First-principles data

| crystal | symmetry | system | theory | remark | result | observed |
|---|---|---|---|---|---|---|
| rhombohedral yttrium scandate (YScO3) | R3 | neutral v_Sc center (site 2 of 2), cell size N_atoms = 30 | r²SCAN | - | calculated widest gap near the Fermi level 3.776 eV; calculated gap between filled and empty levels 0.208 eV | YScO3 (phase not stated): band gap = 5.8 eV (film, co-sputtered on Ge) |
| Al6PAsSb4 | P1 | Sn substituting for Al (site 6 of 6), 1 in 24 | r²SCAN+rVV10 | - | calculated widest gap near the Fermi level 0.834 eV; calculated gap between filled and empty levels 0.000 eV | - |
| tetragonal MnY2AsO8 | I-4m2 | neutral v_O center (next to 1 As), cell size N_atoms = 36 | GGA-PBEsol | - | calculated widest gap near the Fermi level 0.798 eV; calculated gap between filled and empty levels 0.798 eV | - |
| orthorhombic Ga7InP2As6 | Cmm2 | neutral v_As center (site 2 of 3), cell size N_atoms = 32 | HSE | doubtful: a missing or small moment may come from starting with too little spin, or none | calculated widest gap near the Fermi level 0.365 eV; calculated gap between filled and empty levels 0.000 eV; net spin moment of the cell 0.000 μB; largest spin moment on one atom 0.000 μB | - |